According to r2SCAN+rVV10, AcO (R-3m) (remark: the magnetic order is undecided) has a magnetic moment of 0.33 μB/formula unit.

At the r2SCAN level, La4CoO7 (C2/m) shows a total spin moment per formula unit of 0.00 μB.

At the HSEsol level, Ca3LaSb3 (P213) shows a total magnetic moment of 0.00 μB per formula unit.

At the r2SCAN level, SiO2 (Ibam) shows a net magnetic moment per f.u. of 0.00 μB.

At the r2SCAN+U level, Mg3MnO4 (I4/mmm) shows a total spin moment of 0.00 μB per formula unit.

At the r2SCAN level, LaNi5Zn7 (Imm2) shows a total spin moment of 0.00 μB per formula unit.

At the r2SCAN+U level, K3Cr(PO4)2 (C2/m) shows a total magnetic moment of 0.00 μB/formula unit.

At the PBE0 level, Al2PI2Br (I-4) shows a net magnetic moment of 0.00 μB per formula unit.

At the PBEsol level, MnAlTe (F-43m) (remark: not the ground state) shows a magnetic moment of 3.72 μB/formula unit.

According to r2SCAN, ZrBeSiAs (P4/nmm) has a magnetic moment per formula unit of 0.00 μB.

At the r2SCAN level, Cu4S5 (P63/mmc) shows a net magnetic moment per f.u. of 0.00 μB.

According to r2SCAN, TlMg2TaO6 (R3) has a magnetic moment per formula unit of 0.00 μB.

At the r2SCAN level, La6Pt2AuN (P21/c) shows a total spin moment per formula unit of 1.02 μB.

At the r2SCAN level, Gd2Ir11B4 (C2/m) shows a magnetic moment of 13.97 μB/formula unit.

According to PBE, KBePO4 (P63) has a magnetic moment per formula unit of 0.00 μB.

At the r2SCAN level, TiCoNiBe3 (P-6m2) (remark: the magnetic order is undecided) shows a magnetic moment of 0.69 μB/formula unit.

According to CAM-B3LYP, CsRbMnF5 (Pmmm) (remark: other calculations of this phase find no net moment) has a total magnetic moment per formula unit of 4.0 μB.

At the r2SCAN+D4 level, GeCl4 (I-43m) shows a magnetic moment per formula unit of 0.00 μB.

According to r2SCAN, MgMnIr (P4/nmm) has a total magnetic moment of 0.00 μB/formula unit.

According to LDA, Mn2FeGa (Fm-3m) (remark: other calculations of this phase find no net moment) has a net magnetic moment of 7.30 μB per formula unit.

At the PBEsol level, WVS3Se (P3m1) (remark: another spin order may be lower) shows a total magnetic moment of 0.73 μB per formula unit.

According to PBEsol, tetragonal MnRh2Sb has a total magnetic moment per formula unit of 4.16 μB.

According to PBEsol, Tl2VI5Br (I4mm) (remark: another spin order may be lower) has a magnetic moment of 1.00 μB per formula unit.

At the r2SCAN+rVV10 level, TiTa2O7 (I-4m2) shows a total spin moment of 0.00 μB/formula unit.